Calculated properties

Q: What does r²SCAN+U give for F$_6$FeMgSn (C2)?
A: The electron occupation of the 3d subshell per iron atom is 6.1, the occupied Fe 3d band center relative to the valence band maximum is -3.27 eV, the electron occupation of the 5s subshell per tin atom is 1.9, the occupied Sn 5s band center relative to the valence band maximum is -4.16 eV, the electron occupation of the 5p subshell per tin atom is 0.7 and the occupied Sn 5p band center relative to the valence band maximum is -5.78 eV.